Formula; Space group; Method; Unit-cell volume [Å³]; Number of atoms in the cell
orthorhombic ordered Sn0.5Si0.5O2; Cmmm; PET-OMAD-S (machine-learned potential); 119.2; 12